r2SCAN gives tetragonal Zr$_6$In$_2$ON (I4/mmm) a product of resistivity and electron mean free path along the least favourable axis of 22.0 ×10⁻¹⁶ Ω m². r2SCAN gives tetragonal Ni$_9$SnSi$_2$ (nickel tin silicide) (P4/mmm) a shear elastic modulus of 103 GPa and a Young's modulus (Y) of 267 GPa. r2SCAN predicts that Co2P-type MnFeP has a square root of the a-axis mean-square displacement of Mn at 298 K of 0.075 Å, an RMS atomic displacement (Mn, b axis, 298 K) of 0.072 Å, a √⟨u_c²⟩ of Mn at 298 K of 0.066 Å, a square root of the a-axis mean-square displacement of Fe at 298 K of 0.059 Å, an RMS atomic displacement (Fe, b axis, 298 K) of 0.056 Å and a √⟨u_c²⟩ of Fe at 298 K of 0.056 Å. r²SCAN+SOC predicts that FeSc3N (Pm-3m) has a density of states N(E) averaged over approximately E$_F$ ± 0.2 eV of 0.683 states/eV per atom, a maximum local spin moment of 2.797 μB and a largest orbital moment magnitude on any atom of 0.055 μB. r2SCAN gives melilite-type Pr$_2$Be$_2$GeO$_7$ (T = 600 K) a lattice thermal conductivity of 4.0 W/(m K), a lattice thermal conductivity κ$_{pure}$ of isotopically pure material of 4.0 W/(m K), a lattice thermal conductivity at a grain size of 100 nm of 2.8 W/(m K), a lattice contribution to the thermal diffusivity of 1.3 mm²/s, a C$_V$ per unit volume of 3.11 MJ/(m³ K) and a heat-capacity-weighted anharmonic linewidth-to-frequency ratio in percent of 4.0. DD-RSH-CAM predicts that the Co$_{Mo}$ defect in 2H-MoS$_2$ has a (0/1-) level relative to the valence band maximum of 0.36 eV, a (0/1-) level's depth below the conduction band minimum of 1.11 eV, a (1-/2-) level relative to the valence band maximum of 0.95 eV and a (1-/2-) level's depth below the conduction band minimum of 0.52 eV. r2SCAN predicts that orthorhombic Ca$_2$WAl intermetallic (Imma) has a calculated density of 4.13 g/cm3, an E$_{hull}$ (compound itself excluded from the hull) of 90 meV per atom, a cohesive energy E$_c$ of 4.00 eV/atom and a density of states at the Fermi level of 0.49 per eV per atom. r2SCAN predicts that tetragonal Hf$_2$Pd$_2$GaSb (hafnium palladium gallium antimonide) (I$\bar{4}$2d) (T = 600 K) has a 50% thermal conductivity accumulation frequency at 100 nm grain size of 61 cm⁻¹ and a 90% thermal conductivity accumulation frequency at 100 nm grain size of 130 cm⁻¹. r²SCAN+U gives tetragonal CuMg$_6$CoO$_8$ (copper magnesium cobalt oxide) (P4/mmm) a Fermi-level density of states of 0.061 per eV per atom. r2SCAN predicts that ZnAl$_2$O$_4$ spinel (Fd$\bar{3}$m) has a Zn phonon band center of 206 cm⁻¹, an Al phonon band center of 432 cm⁻¹ and an O phonon band center of 525 cm⁻¹. r2SCAN gives cubic LiVOsGe (lithium vanadium osmium germanide) (F$\bar{4}$3m) a calculated direct band gap with SOC of 0.98 eV. r2SCAN predicts that the N$_{i}$ defect in monoclinic YZr$_5$N$_4$ (yttrium zirconium nitride) (C2/m) has an E$_{bind}$ (single N interstitial) of 4.18 eV, a V(host + one N atom) − V(host) of -1.9 Å3 and a M$_{tot}$(host cell + one N atom) − M$_{tot}$(host cell) of 0.00 μB. vdW-DF-cx predicts that orthorhombic AcBr$_2$I (Cmcm) (+3% uniaxial deformation along [010]) has a calculated band gap E$_g$ of 2.77 eV. r²SCAN shifted to the HSE06 gap gives monoclinic LaBi$_5$O$_9$ (lanthanum bismuth oxide) (Cm) a calculated E$_{onset}$ − E$_g$ of 0.49 eV, a direct absorption onset at α = 10 μm⁻¹ of 3.64 eV, a direct-transition absorption coefficient α(589 nm) of 0.00 per μm and a theoretical maximum power conversion efficiency of a 0.5 μm thick solar cell from direct absorption of 9.6 %. r²SCAN+rVV10 with HSE06 band edges predicts that the Rb$_{i}$ defect in cubic RbPaS$_3$ (rubidium protactinium sulfide) (Pm$\bar{3}$m) (remark: further charges may be stable) has a (1+/0) level relative to the valence band maximum of 1.72 eV and a (1+/0) level's depth below the conduction band minimum of 0.40 eV. r²SCAN + SOC gives K₂BaHgCl₆ (R3, rhombohedral) a spin splitting ΔE$_{VB}$ of 10 meV, a linear spin-splitting coefficient for holes of 0.13 eV Å and a SOC-induced conduction-band spin splitting of 0.00 meV. r2SCAN gives monoclinic CaB$_6$O$_{10}$ (P2$_1$/c) a stiffness coefficient c$_{11}$ of 104 GPa, a stiffness coefficient c$_{12}$ of 39.9 GPa, a stiffness coefficient c$_{13}$ of 47.7 GPa, a stiffness coefficient c$_{22}$ of 145 GPa, a stiffness coefficient c$_{23}$ of 42.5 GPa and a stiffness coefficient c$_{33}$ of 128 GPa. Experimentally, ZnSe (F-43m) has a defect level above the valence band of 0.46 eV (for Cr, donor (0/+), substitutional on cation site), a defect level above the valence band of 2.26 eV (for Cr, acceptor (-/0), substitutional on cation site) and a defect level above the valence band of 2.24 eV (for Cr, single acceptor (0/-), optical value). HSE06 predicts that the Cr$_{Zn}$ defect in ZnSe (zinc selenide) has a (1+/0) level relative to the valence band maximum of 0.52 eV, a (1+/0) level's depth below the conduction band minimum of 1.89 eV, a (0/1-) level relative to the valence band maximum of 2.15 eV and a (0/1-) level's depth below the conduction band minimum of 0.26 eV. r2SCAN gives MnFe2Ir5 (Pbam) a DOS(E$_F$) (with SOC) of 0.70 per eV per atom and an E$_{coh}$ (SOC) of 5.73 eV/atom. r2SCAN predicts that orthorhombic Fe$_3$Zn$_5$ intermetallic (Cmmm) has a real part of the relative permittivity at 633 nm of -3.9 and an optical dielectric constant (imaginary part, 633 nm) of 13. r²SCAN+rVV10 predicts that monoclinic NbVS$_4$ (niobium vanadium sulfide) (Pm) has an incompressibility of 49 GPa. r2SCAN gives monoclinic Au$_{12}$Zn$_5$Al$_2$ intermetallic (C2/m) a Fermi-level density of states of 0.25 per eV per atom. Experimentally, AgGaSiSe4 (orthorhombic) has a density of 5.003 g/cm³ (180 K, calculated from X-ray cell). r²SCAN+rVV10 gives tetragonal AgGaSiSe$_4$ (I$\bar{4}$) an energy above hull (E$_{hull}$) of 0.0 meV per atom, a cohesive energy E$_c$ of 3.63 eV/atom and a calculated density of 4.97 g/cm3. HSE06 + SOC gives electrons in Ca6GeO8 (Fm-3m) a Seebeck coefficient (1e+18 cm⁻³ doping, 900 K) of -526 uV/K, a Seebeck coefficient (1e+19 cm⁻³ doping, 900 K) of -329 uV/K and a Seebeck coefficient (1e+20 cm⁻³ doping, 900 K) of -149 uV/K.